DFT results

Within r²SCAN+rVV10, La$_{6}$SbSe$_{3}$S$_{2}$ (C2/m, monoclinic) is found to have a K$_{0}$ of 74 GPa.
AgCuAl$_{2}$S$_{4}$ (I-4, tetragonal) was studied in r2SCAN meta-GGA, where its K$_{0}$ equals 79 GPa.
Within r2SCAN meta-GGA, MnNiSn (F-43m) is found to have a K$_{0}$ of 102 GPa.
Nb21S8 (I4/m) was studied in r2SCAN meta-GGA, where its K$_{0}$ equals 192 GPa.
In$_{4}$GaPSb$_{4}$ (R3m, rhombohedral) was studied in r2SCAN meta-GGA, where its K$_{0}$ equals 47 GPa.
Within DFT (PBEsol), LuRuIn$_{5}$ (P4/mmm, tetragonal) is found to have a K$_{0}$ of 83 GPa.
Within r2SCAN meta-GGA, Sc$_{2}$Pt$_{2}$Zn$_{3}$ (C2/m, monoclinic) is found to have a K$_{0}$ of 119 GPa.
Cs4Au2PAs (Amm2) was studied in PET-MAD-S 1.6 (machine-learned potential), where its K$_{0}$ equals 18 GPa.
TiNbNi (Fmmm, orthorhombic) was studied in r2SCAN meta-GGA, where its K$_{0}$ equals 178 GPa.
KVO$_{2}$(SO$_{4}$) (P2$_{1}$2$_{1}$2$_{1}$, orthorhombic) was studied in r2SCAN meta-GGA, where its K$_{0}$ equals 29 GPa.
Within DFT (PBEsol), LiAgPb2Br6 (R3) is found to have a K$_{0}$ of 25 GPa.
Within r²SCAN+rVV10, C$_{13}$H$_{11}$CuN$_{3}$O$_{5}$S (P1, triclinic) is found to have a K$_{0}$ of 13 GPa.
RbSn30MoSe32 (P1) was studied in r²SCAN+rVV10, where its K$_{0}$ equals 29 GPa.
Sc$_{5}$GeS$_{5}$ (C2/m, monoclinic) was studied in r²SCAN+rVV10, where its K$_{0}$ equals 86 GPa.
sodium aluminum molybdate (NaAlMo$_{2}$O$_{8}$) (C2/c, monoclinic) was studied in r2SCAN meta-GGA, where its K$_{0}$ equals 44 GPa.
Within r2SCAN meta-GGA, Sc$_{2}$AsSe (P4/mmm, tetragonal) is found to have a K$_{0}$ of 91 GPa.
Pd3Au2Sn2 (C2/m) was studied in r2SCAN meta-GGA, where its K$_{0}$ equals 120 GPa.
RbSn2Cl5 (I4/mcm) was studied in r²SCAN+rVV10, where its K$_{0}$ equals 17 GPa.
Al$_{2}$Nb$_{4}$MoW$_{5}$ (Cm, monoclinic) was studied in PET-MAD-S 1.6 (machine-learned potential), where its K$_{0}$ equals 191 GPa.
Within r²SCAN+rVV10, C$_{4}$H$_{12}$O$_{14}$P$_{2}$Zn (P-1, triclinic) is found to have a K$_{0}$ of 29 GPa.
Within r2SCAN meta-GGA, orthorhombic lanthanum indium oxide (Pnma, orthorhombic) is found to have a K$_{0}$ of 159 GPa.
Within r²SCAN+rVV10, Cd4ZnTe5 (R3m) is found to have a K$_{0}$ of 44 GPa.
CdPbSnS$_{3}$ (Pmn2$_{1}$, orthorhombic) was studied in r2SCAN meta-GGA, where its K$_{0}$ equals 41 GPa.
Within r2SCAN meta-GGA, sodium europium double molybdate (NaEuMo$_{2}$O$_{8}$) (I-4, tetragonal) is found to have a K$_{0}$ of 78 GPa.